Calculated properties

RbYCuCl5 [C2/c]
functional: r2SCAN+rVV10
effective electron mass at 6° to the c direction: 0.62 m_0
electron mass parallel to the b-axis: 1.7 m_0
effective electron mass at 6° to the a* axis: 1.8 m_0

trigonal Rb3Y(BO3)2 [P-3m1, no. 164]
functional: DFT-r2SCAN
effective mass of electrons in the (001) plane: 0.68 m_0
c-axis electron effective mass: 0.42 m_0

Ag3Cr3TiS8 [Cm]
functional: DFT-r2SCAN
electron mass parallel to the b-axis: 0.55 m_0
effective mass m_n* for electrons 3° away from the a axis: 11 m_0
electron effective mass at 3° from the normal to the ab plane: 36 m_0

monoclinic C8H10BrN3O2 [Cc, no. 9]
functional: r2SCAN+rVV10
effective mass m_n* for electrons 2° away from the a axis: 1.4 m_0
electron effective mass at 2° from the normal to the ab plane: 17 m_0
electron mass parallel to the b-axis: 25 m_0

monoclinic C14H15N3OS [P21, no. 4]
functional: r2SCAN+rVV10
effective mass of electrons along the crystallographic a axis: 1.7 m_0
electron mass parallel to the b-axis: 6.8 m_0
m_e* (⊥ ab): 8.7 m_0

triclinic Y2Te5O13 [P-1, no. 2]
functional: r2SCAN+rVV10
effective mass of electrons at an angle of 13° to [01−1]: 0.89 m_0
effective mass m_n* for electrons 22° away from the a axis: 1.5 m_0
effective mass of electrons at an angle of 21° to [1−1−1]: 2.1 m_0

monoclinic CsSiTe3 [Cc, no. 9]
functional: r2SCAN+rVV10
effective electron mass along a*: 0.74 m_0
c-axis electron effective mass: 1.2 m_0
electron mass parallel to the b-axis: 1.9 m_0

orthorhombic LiVO2(TeO3) [P212121, no. 19]
functional: DFT-r2SCAN
effective mass of electrons along the crystallographic a axis: 9.0 m_0
c-axis electron effective mass: 23 m_0
electron mass parallel to the b-axis: 32 m_0